DFT results

Compound	Space group	Case	Method	Coefficient of the T-linear term in the electronic heat capacity [mJ/(mol K²)]
L10 NiPd	P4/mmm	-	PBEsol+DMFT	32.54
Ni2GeS4	No. 227	-3% biaxial strain in the (001) plane	PBEsol+DMFT	23.723
Co4W	No. 87	-	PBEsol+DMFT	43.810
TaNb2S3Se3	Cm	-	PBEsol+DMFT	20.925
Cu2ScO4	No. 88	-	PBEsol+DMFT	26.908
Al4NbZr	No. 216	-	PBEsol+DMFT	5.004
SnNi2Sb	No. 187	+1.5% biaxial strain in the (11-20) plane	PBEsol+DMFT	6.480
MoRbSeO6	No. 149	-	PBEsol+DMFT	5.031